Simulation summary

InBN₂ [R3]; r²SCAN+D3(BJ); volume of the conventional unit cell (hexagonal axes) 440.4 Å³; number of formula units Z 9
zinc-blende BeS [F-43m]; HSEsol; volume of the conventional unit cell (8 atoms) 112.7 Å³
Zr2MoCu [Fm-3m]; r2SCAN; volume of the conventional unit cell 286.8 Å³; number of atoms in the cell 16
PbMgS₂ (lead magnesium sulfide) [I4̄2d]; HSE06; volume of the conventional unit cell 454.4 Å³; number of formula units Z 4
CsHBr₄ [Cm]; r2SCAN; volume of the conventional unit cell 404.2 Å³; number of atoms in the cell 12
WAs (tungsten arsenide) [I4₁md]; PBEsol; volume of the conventional unit cell 128.3 Å³; number of formula units Z 4; volume per atom 16.04 Å³
intermetallic Ag₅Cu [P4/mmm]; PET-OMat-S (machine-learned potential); volume of the conventional unit cell (Z = 1) 100.9 Å³
In₅P₃As₂ [R3m]; vdW-DF-C09; volume of the conventional unit cell (hexagonal axes) 813.1 Å³; number of formula units Z 3
LiLaNb2O7 [I-4m2]; PET-OMat-S (machine-learned potential); volume of the conventional unit cell (22 atoms) 310.0 Å³
Ba₂PdGe (barium palladium germanide) [R3m]; optB86b-vdW; volume of the conventional unit cell (hexagonal axes) 449.1 Å³; number of atoms in the cell 12; volume per atom 37.42 Å³
BeF₂ (beryllium fluoride) [P6₃mc]; r²SCAN+rVV10; volume of the conventional unit cell 540.7 Å³; number of atoms in the cell 36
HgZnSeTe [Pmm2]; Stillinger-Weber (force field); volume of the conventional unit cell 112.0 Å³; number of formula units Z 1
Sc₄BiSb₃S₄ [I4mm]; HSE06; volume of the conventional unit cell 545.3 Å³; number of formula units Z 2
HfNb₂MoC₄ (hafnium niobium molybdenum carbide) [P2/m]; PBEsol; volume of the conventional unit cell (8 atoms) 88.30 Å³; volume per atom 11.04 Å³
MgRhSb (magnesium rhodium antimonide) [F4̄3m]; r2SCAN; volume of the conventional unit cell (Z = 4) 238.5 Å³
intermetallic Ti₂Co₃Ir₂Pt [C2/m]; HSE06; volume of the conventional unit cell (16 atoms) 206.7 Å³
RbIr₂Sb₂ (rubidium iridium antimonide) [I4/mmm]; r²SCAN+rVV10; volume of the conventional unit cell (Z = 2) 258.6 Å³
intermetallic Cu₃Zn₅ [Cmmm]; r2SCAN; volume of the conventional unit cell (Z = 2) 204.4 Å³
AlInO₃ (aluminum indium oxide) [R3c]; PBEsol; volume of the conventional unit cell (hexagonal axes, Z = 6) 305.3 Å³
EuPbSeTe [R3m]; SevenNet-0 (machine-learned potential); volume of the conventional unit cell (hexagonal axes, 12 atoms) 394.4 Å³; volume per atom 32.87 Å³
MnPSe₃ [R3̄]; rev-vdW-DF2 (remark: not the ground state); volume of the conventional unit cell (hexagonal axes) 676.5 Å³; number of atoms in the cell 30
WAlO4 [Imm2]; r2SCAN; volume of the conventional unit cell 484.9 Å³; number of formula units Z 8
ReNi8 [I4/mmm]; HSE06; volume of the conventional unit cell (18 atoms) 195.0 Å³
ScGa3O6 [Cm]; r2SCAN; volume of the conventional unit cell 223.4 Å³; number of atoms in the cell 20
Cs₃TeO₃F₃ [R3]; MS0; volume of the conventional unit cell (hexagonal axes, 30 atoms) 660.5 Å³
LaIr2Zn2B [P4/mmm]; PBEsol; volume of the conventional unit cell (6 atoms) 96.53 Å³
rhombohedral perovskite LaCoO₃; PET-OMat-S (machine-learned potential); volume of the conventional unit cell (hexagonal axes, Z = 6) 345.7 Å³
intermetallic BaAg₂Ga₂ [I4/mmm]; SevenNet-l3i5 (machine-learned potential) (remark: doubtful: it relaxed to a cell whose proportions differ from the given one's by over 8%); volume of the conventional unit cell (10 atoms) 240.8 Å³; volume per atom 24.08 Å³
Ni₂NCl [P3m1]; PET-OMat-S (machine-learned potential); volume of the conventional unit cell 53.50 Å³; number of formula units Z 1
HfTa3Nb2Au2 [I4mm]; r2SCAN; volume of the conventional unit cell (Z = 2) 290.5 Å³
intermetallic Cs₃LiPb₄ [Cmcm]; r2SCAN; volume of the conventional unit cell (32 atoms) 1379 Å³; volume per atom 43.08 Å³
beta-LuAlB₄; r2SCAN; volume of the conventional unit cell (Z = 4) 234.5 Å³; volume per atom 9.770 Å³